| compound | space group | theory | remark | result |
|---|---|---|---|---|
| sodium nickel iron oxide (Na$_{2}$NiFeO$_{4}$) | P$\bar{1}$, No. 2 | DFT (r2SCAN) | the magnetic order is undecided | net moment 1.00 μB/formula unit |
| titanium chromium silicide (TiCrSi$_{2}$) | Pbam, No. 55 | DFT (r2SCAN) | - | magnetic moment 0.00 μB per formula unit |
| Mn-Au-Sn compound MnAu$_{2}$Sn$_{3}$ | C222$_{1}$, No. 20 | DFT (r2SCAN) | - | total spin moment per formula unit 4.37 μB |
| Li-Mn-Bi compound Li$_{2}$Mn$_{7}$Bi$_{8}$ | P$\bar{3}$m1, No. 164 | r²SCAN+rVV10 | - | total magnetic moment 26.92 μB/formula unit |